Computed values

1. NiZr₃O [Cmcm, orthorhombic]: DFT (r2SCAN) E_hull 0.0 meV per atom, cohesive energy 6.31 eV per atom, N(EF) 0.63 per eV per atom, γ_band 7.40 mJ/(mol K²), ρ 7.21 g/cm³
2. BaAu2Zn4 [Pnma]: DFT (r2SCAN) E_hull 45 meV per atom, cohesive energy 2.51 eV per atom, N(EF) 0.37 per eV per atom, γ_band 6.09 mJ/(mol K²), ρ 9.15 g/cm³, SOC-corrected formation energy -0.409 eV per atom
3. Ba2LaRhO6 [C2/m]: DFT (r2SCAN) E_hull 0.0 meV per atom, cohesive energy 5.52 eV per atom, N(EF) 0.39 per eV per atom, γ_band 9.1 mJ/(mol K²), ρ 6.52 g/cm³
4. Ag5Au6In [Immm]: DFT (r2SCAN) E_hull 13 meV per atom, cohesive energy 3.21 eV per atom, N(EF) 0.28 per eV per atom, γ_band 8.0 mJ/(mol K²), ρ 14.36 g/cm³, SOC-corrected formation energy -0.097 eV per atom
5. In₂Pd₂Ti₃ [R3̄m, rhombohedral]: DFT (r2SCAN) E_hull 16 meV per atom, cohesive energy 4.31 eV per atom, N(EF) 0.41 per eV per atom, γ_band 6.86 mJ/(mol K²), ρ 7.94 g/cm³
6. NiTaB [Pnma, orthorhombic]: DFT (r2SCAN) E_hull 0.0 meV per atom, cohesive energy 6.94 eV per atom, N(EF) 0.08 per eV per atom, γ_band 0.54 mJ/(mol K²), ρ 12.79 g/cm³, SOC-corrected formation energy -0.670 eV per atom
7. V₈Ta₃Ti [P3m1, trigonal]: DFT (r2SCAN) E_hull 29 meV per atom, cohesive energy 5.57 eV per atom, N(EF) 1.21 per eV per atom, γ_band 34.1 mJ/(mol K²), ρ 9.31 g/cm³, SOC-corrected formation energy -0.081 eV per atom
8. MnB₄, thin (010)-oriented layer, approx. thickness 11 Å, Al instead of the outermost B: PBEsol+DMFT γel 6.720 mJ/(mol K²)
9. BeZnO₂ [Pna2₁, orthorhombic]: r2SCAN, harmonic ratio of upper to lower edge energy of the lowest-energy phonon gap with the r2SCAN meta-GGA (taken as 1 if gapless) 1.42, r2SCAN-calculated energy of zero-point motion 86.2 meV per atom, entropy of lattice vibrations at 298 K at the r2SCAN level 56.4 J/(mol K)
10. MoWTaC₃ [R3, rhombohedral]: PBEsol+DMFT γel 6.942 mJ/(mol K²)
11. Al₃Cu₃Ni₂ [P1̄, triclinic]: DFT (r2SCAN) E_hull 73 meV per atom, cohesive energy 4.34 eV per atom, N(EF) 0.31 per eV per atom, γ_band 5.92 mJ/(mol K²), ρ 6.72 g/cm³
12. Ga₂ZnAg₄ [Immm, orthorhombic]: DFT (r2SCAN) E_hull 53 meV per atom, cohesive energy 2.64 eV per atom, N(EF) 0.25 per eV per atom, γ_band 4.13 mJ/(mol K²), ρ 8.94 g/cm³